Computed values

Task: estimate the DFT (r2SCAN) result for BaPd2Ag3 (P6/mmm).
Answer: volume of the unit cell 126.1 Å³, number of formula units Z 1 and volume per atom 21.02 Å³